r2SCAN predicts that monoclinic Cu$_8$Zn$_2$Al [No. 12] has an average atomic basin volume of copper from Bader analysis of 12.7 Å³, an average atomic basin volume of zinc from Bader analysis of 11.9 Å³ and an average atomic basin volume of aluminum from Bader analysis of 7.1 Å³. r2SCAN gives rhombohedral Ba$_6$Gd$_2$W$_3$O$_{18}$ [No. 166] an average atomic basin volume of barium from Bader analysis of 22.8 Å³, an average atomic basin volume of gadolinium from Bader analysis of 13.8 Å³, an average atomic basin volume of tungsten from Bader analysis of 8.6 Å³ and an average atomic basin volume of oxygen from Bader analysis of 13.7 Å³. r2SCAN+U+rVV10 gives trigonal Cs$_3$CdMn$_2$Cl$_9$ [No. 164] an average atomic basin volume of cesium from Bader analysis of 35.1 Å³, an average atomic basin volume of cadmium from Bader analysis of 15.4 Å³, an average atomic basin volume of manganese from Bader analysis of 11.2 Å³ and an average atomic basin volume of chlorine from Bader analysis of 29.1 Å³. r2SCAN predicts that Au2HfIn [Fm-3m] has an average atomic basin volume of gold from Bader analysis of 22.8 Å³, an average atomic basin volume of hafnium from Bader analysis of 13.9 Å³ and an average atomic basin volume of indium from Bader analysis of 16.9 Å³.